Computed values

When NaCl-type CPa is calculated with r2SCAN meta-GGA, the unit cell volume (Z = 4) is 131.6 Å³ and the volume per atom is 16.45 Å³.

When Na3Tb(BO3)2 in P212121 is calculated with r2SCAN meta-GGA, the unit cell volume (48 atoms) is 592.3 Å³ and the volume per atom is 12.34 Å³.

When GeO6Sr2Ti in Fm-3m is calculated with r2SCAN meta-GGA, the unit cell volume is 457.2 Å³, the number of formula units Z is 4 and the volume per atom is 11.43 Å³.

We ran r²SCAN+SOC on GaInSnTe3 in Fmm2 and found that its unit cell volume is 707.9 Å³ and its number of formula units Z is 4.

We ran PBE+D3(BJ) on ZrMo2O8 in P-3m1 and found that its unit cell volume (Z = 1) is 177.2 Å³.

When Se4VW in P-6m2 is calculated with PBE+D3(BJ), the unit cell volume (Z = 1) is 117.1 Å³ and the volume per atom is 19.52 Å³.

When BrCaCl2Na in P21/m is calculated with r²SCAN+rVV10, the unit cell volume (Z = 2) is 284.8 Å³.

We ran r2SCAN meta-GGA on CuMgPd in Pnma and found that its unit cell volume is 173.5 Å³ and its number of formula units Z is 4.

When B1 CTa is calculated with SCAN, the unit cell volume (Z = 4) is 87.86 Å³ and the volume per atom is 10.98 Å³.

We ran r2SCAN meta-GGA on MoSi4Zr5 in P4/m and found that its unit cell volume is 179.1 Å³, its number of atoms in the cell is 10 and its volume per atom is 17.91 Å³.

When Ti2V3Mn in R-3m is calculated with DFT-LDA, the unit cell volume (hexagonal axes, 18 atoms) is 241.9 Å³.

When C10H15CaNO9P2 in P-1 is calculated with r²SCAN+rVV10, the unit cell volume is 739.5 Å³, the number of atoms in the cell is 76 and the volume per atom is 9.730 Å³.

When AgLi3O3 in P42/mnm is calculated with DFT (PBE), the unit cell volume is 303.9 Å³ and the number of atoms in the cell is 28.

When YbNiGa in Pnma is calculated with PET-OMat-S (machine-learned potential), the unit cell volume is 206.6 Å³ and the number of formula units Z is 4.

When NaCeP2Se6 in P21/c is calculated with HSE06 hybrid DFT, the unit cell volume (Z = 4) is 1062 Å³ and the volume per atom is 26.54 Å³.

We ran r2SCAN meta-GGA on BeN2V in P63mc and found that its unit cell volume (8 atoms) is 65.04 Å³ and its volume per atom is 8.130 Å³.